compound	space group	system	method	remark	result
glassy HfBaOxNy (Hf:Ba = 56:44, O:N = 67:33)	-	-	r²SCAN+rVV10	a learned potential made the glass	mass density 7.323 g/cm³; Young's modulus 74.425 GPa; mean cation coordination number 5.759; average distance between bonded atoms 2.429 Å; energy of formation -2.788 eV per atom
Au9AgIn2	#139	I4/mmm-ordered, unlike-pair fraction 67%	r2SCAN	-	ρ 16.12 g/cm³; mean nearest-neighbor separation 2.932 Å; lattice constant a 5.871 Å; c 25.23 Å